formula	space group	system	method	remark	result
antiperovskite Co3PdN	-	-	HSE06	-	electronic density of states near the Fermi level (within about 0.2 eV) 0.129 states/eV per atom; spin polarisation in the vicinity of the Fermi level -80.73 %; shear modulus (VRH average) 54.62 GPa; VRH-averaged elastic modulus E 150.1 GPa; elastic stiffness coefficient c11 285.3 GPa; elastic stiffness coefficient c12 156.0 GPa
InB3As4	Cm	-	rSCAN	-	electronic density of states near the Fermi level (within about 0.2 eV) 0.207 states/eV per atom
tetragonal GeP	-	-	LDA	-	electronic density of states near the Fermi level (within about 0.2 eV) 0.211 states/eV per atom; average electron speed at the Fermi level 14.56 10⁵ m/s
Sr3Ni	P6322	-	r²SCAN+rVV10	doubtful: the average over energy may be far from the value at the Fermi level itself, and can even change the other way	electronic density of states near the Fermi level (within about 0.2 eV) 0.543 states/eV per atom
Ru2AgCu3	Amm2	(110) surface, 4.4 Å film	LDA	-	electronic density of states near the Fermi level (within about 0.2 eV) 0.752 states/eV per atom
BeCdPb2Bi4	I-4	-	HSE06	-	electronic density of states near the Fermi level (within about 0.2 eV) 0.127 states/eV per atom
Rb3RhO4	I4/mmm	-	vdW-DF2	-	electronic density of states near the Fermi level (within about 0.2 eV) 0.484 states/eV per atom; spin polarisation in the vicinity of the Fermi level 99.07 %; largest local spin magnetic moment μ_spin 0.916 Bohr magnetons
Co2Ga2Se5	P-3m1	-	LDA	doubtful	electronic density of states near the Fermi level (within about 0.2 eV) 0.544 states/eV per atom